YSiHBrF3 (Cmcm, #63)
functional: r²SCAN
conventional cell volume (56 atoms): 1160 Å³

CrGeO4 (C2/m, #12)
functional: r2SCAN+U
conventional cell volume: 113.5 Å³
number of formula units Z: 2
volume per atom: 9.460 Å³

Ti3Sn2Sb2 (C2/m)
functional: SevenNet-l3i5 (machine-learned potential)
conventional cell volume (14 atoms): 315.4 Å³

BaBON (P21/c, #14)
functional: r²SCAN
conventional cell volume: 716.2 Å³
number of formula units Z: 12
volume per atom: 14.92 Å³